DFT results

[r²SCAN+D3(BJ)] Sn3SeS2O3, sheet: E_mix (reference: Sn3Se4S2 and Sn3S2O4 sheets of the same type) = 50.81 meV atom⁻¹
[DFT (r2SCAN)] Hf3Mg2 [P-3m1]: V/N = 22.4 Å³/atom